With DFT-PBE, we obtain for Ti3V2Ge3 (space group P63/mcm, No. 193) a unit cell volume of 244.0 Å³, a number of atoms in the cell of 16 and a volume per atom of 15.25 Å³.
With r2SCAN+rVV10, we obtain for KFe2F6 (space group P-31m, No. 162) a unit cell volume (Z = 1) of 137.2 Å³.
Calculations on Ba5(BO3)3F (space group Pnma, No. 62) with PBE0 yield a cell volume V (Z = 4) of 1175 Å³ and a volume per atom of 16.32 Å³.
Calculations on Cd3HgTe4 (space group R3m, No. 160) with MACE-MPA-0 (machine-learned potential) yield a unit-cell volume (hexagonal axes) of 885.1 Å³ and a number of formula units Z of 3.
Calculations on NbV2 (space group Fd-3m, No. 227) with DFT-r2SCAN yield a unit-cell volume of 361.9 Å³ and a number of atoms in the cell of 24.
Calculations on C13H10N2O (space group P21) with r2SCAN+rVV10 yield a unit-cell volume of 463.3 Å³ and a number of atoms in the cell of 52.
Calculations on YSc2In3S6 (space group C2/m) with DFT-PBEsol yield a cell volume (Z = 2) of 540.8 Å³.
Calculations on TiW2 (space group Fmmm, No. 69) with DFT-r2SCAN yield a unit-cell volume (Z = 4) of 191.8 Å³.
With SevenNet-l3i5 (machine-learned potential), we obtain for SmHfSi (space group I4/mmm) a volume of the unit cell of 283.0 Å³ and a number of atoms in the cell of 12.
With PET-OMAD-S (machine-learned potential), we obtain for Cu2AlGaS4 (space group I-4, No. 82) a cell volume V of 290.4 Å³ and a number of formula units Z of 2.
Calculations on Ca2PtO4 (space group Pbam, No. 55) with r2SCAN+rVV10 yield a volume of the unit cell (Z = 2) of 173.6 Å³ and a volume per atom of 12.40 Å³.
With DFT-r2SCAN, we obtain for Sr2ZnH6 (space group P-3m1, No. 164) a unit cell volume of 102.8 Å³, a number of atoms in the cell of 9 and a volume per atom of 11.42 Å³.
Calculations on SrMg4Si3 (space group P4/mmm, No. 123) with DFT-r2SCAN yield a unit-cell volume of 176.0 Å³ and a number of formula units Z of 1.
Calculations on perovskite CaRuO3 with DFT-r2SCAN yield a cell volume of 226.6 Å³ and a number of formula units Z of 4.
With DFT-r2SCAN, we obtain for MnAl4 (space group I4/m, No. 87) (remark: doubtful) a unit cell volume of 146.7 Å³ and a number of formula units Z of 2.
With DFT-PBE, we obtain for Ca9Ag (space group Cmcm) a cell volume V of 1562 Å³ and a number of atoms in the cell of 40.
With DFT-r2SCAN, we obtain for Rh2Zn3Pt3 (space group C222, No. 21) a conventional cell volume (16 atoms) of 227.8 Å³.
With DFT-r2SCAN, we obtain for CsBaZnF6 (space group Imma, No. 74) a cell volume V of 677.2 Å³ and a number of atoms in the cell of 36.
Calculations on Ba2PtCu (space group R3m, No. 160) with r2SCAN+rVV10 yield a unit cell volume (hexagonal axes) of 430.8 Å³ and a number of formula units Z of 3.
Calculations on ZrRhCuSi2 (space group I-4m2, No. 119) with PET-MAD-S 1.6 (machine-learned potential) yield a unit cell volume (10 atoms) of 146.9 Å³.
Calculations on Pt5C2O2Cl10 (space group P1, No. 1) with r2SCAN+D4 yield a unit cell volume of 440.6 Å³, a number of atoms in the cell of 19 and a volume per atom of 23.19 Å³.
With DFT-r2SCAN, we obtain for Ca2Pt (space group Fm-3m, No. 225) a unit cell volume of 333.8 Å³, a number of atoms in the cell of 12 and a volume per atom of 27.82 Å³.
With DFT-r2SCAN, we obtain for Ba2Mg(AsO4)2 (space group P21/c, No. 14) a conventional cell volume (52 atoms) of 821.6 Å³ and a volume per atom of 15.80 Å³.
Calculations on TiCu5Au4 (space group C2/m, No. 12) with DFT-PBEsol yield a volume of the unit cell of 284.7 Å³ and a number of atoms in the cell of 20.